Computed values

## NaCoTiO4 in Pmmn
DFT-r2SCAN results
cell volume V: 318.1 Å³
number of atoms in the cell: 28

## hexagonal PdAgN2 in P63/mmc
MACE-MPA-0 (machine-learned potential) results
volume of the conventional unit cell: 105.3 Å³
number of formula units Z: 2

## Mg3Y2In3 in P-6m2
PET-OMat-S (machine-learned potential) results
conventional cell volume (8 atoms): 222.6 Å³

## Cu3MoO3 in I4/mmm
DFT-r2SCAN results
cell volume V: 360.4 Å³
number of atoms in the cell: 28

## Ag2GeS2Se in Cmc21
DFT-HSE06 results
volume of the unit cell: 570.8 Å³
number of atoms in the cell: 24

## β-bismuth monoiodide
PBE+D3(BJ) results
volume of the conventional unit cell (16 atoms): 631.0 Å³
volume per atom: 39.44 Å³

## tetragonal Co8Zn in I4/mmm
DFT-r2SCAN results
unit cell volume (Z = 2): 199.1 Å³

## monoclinic Rb2SiS3 in C2/m
DFT-PBE results
volume of the unit cell: 751.7 Å³
number of atoms in the cell: 24

## SrLa5Au6 in Cmmm
DFT-r2SCAN results
unit cell volume: 646.8 Å³
number of formula units Z: 2

## Mg2SeTe in P3m1
PET-MAD-S 1.6 (machine-learned potential) results
unit-cell volume: 119.5 Å³
number of formula units Z: 1

## monoclinic LaCuS2 in P21/c
DFT-r2SCAN results
unit cell volume: 332.0 Å³
number of atoms in the cell: 16

## triclinic Ir8Te5S7 in P1
LAK results
volume of the conventional unit cell: 392.9 Å³
number of formula units Z: 1

## orthorhombic Ba3SrSSe3 in Pmmm
DFT-r2SCAN results
conventional cell volume: 275.0 Å³
number of formula units Z: 1

## tetragonal TaSiAs in P4/nmm
DFT-r2SCAN results
unit-cell volume (Z = 2): 96.42 Å³

## DyAg4Cd in F-43m
DFT-r2SCAN results
conventional cell volume: 474.2 Å³
number of atoms in the cell: 24

## rhombohedral PtCuO2 in R-3m
DFT-PBEsol results
conventional cell volume (hexagonal axes): 131.3 Å³
number of formula units Z: 3
volume per atom: 10.94 Å³

## CuXeI in P21/c
r²SCAN+D4 results
volume of the conventional unit cell: 445.8 Å³
number of formula units Z: 4

## orthorhombic tungsten ditelluride
PBE+D3(BJ) results
unit cell volume: 294.5 Å³
number of formula units Z: 4

## trigonal TiMoSi2C4 in P3m1
DFT-r2SCAN results
volume of the unit cell (8 atoms): 93.51 Å³

## tetragonal Cu3InAl2 in P4/mmm
DFT-PBEsol results
unit cell volume (6 atoms): 85.42 Å³

## ZrSi2-type hafnium digermanide
PET-MAD-S 1.6 (machine-learned potential) results
volume of the conventional unit cell (12 atoms): 213.0 Å³

## tetragonal NbWO5 in I4mm
DFT-r2SCAN results
unit-cell volume (14 atoms): 257.4 Å³

## monoclinic Al5P3As2 in C2
PET-MAD-S 1.6 (machine-learned potential) results
unit cell volume: 428.9 Å³
number of formula units Z: 2
volume per atom: 21.44 Å³

## monoclinic scandium pyrogermanate in P21/c
DFT-r2SCAN results
cell volume V (Z = 2): 272.7 Å³
volume per atom: 12.40 Å³

## tetragonal MgTiNi in P4/nmm
DFT-r2SCAN results
cell volume V (6 atoms): 93.72 Å³
volume per atom: 15.62 Å³

## rhombohedral Cs6OCl4 in R-3c
SevenNet-0 (machine-learned potential) results
cell volume (hexagonal axes, Z = 6): 2710 Å³

## monoclinic Zn3SeO4F4 in P2/m
r²SCAN+rVV10 results
volume of the unit cell: 128.0 Å³
number of formula units Z: 1

## rhombohedral MgHgBr4 in R-3m
r²SCAN+rVV10 results
cell volume (hexagonal axes): 505.1 Å³
number of formula units Z: 3

## tetragonal NaSr6In2O6 in I4/mmm
DFT-r2SCAN results
cell volume V: 573.6 Å³
number of formula units Z: 2

## α-cristobalite silica in P41212
PET-OMAD-S (machine-learned potential) results
volume of the conventional unit cell (12 atoms): 178.2 Å³

## orthorhombic Mn2(TeO3)3 in P212121
DFT-r2SCAN results
unit-cell volume (56 atoms): 751.5 Å³

## rhombohedral Ga4Al3N4As3 in R3m
DFT-r2SCAN results
unit cell volume (hexagonal axes): 656.3 Å³
number of formula units Z: 3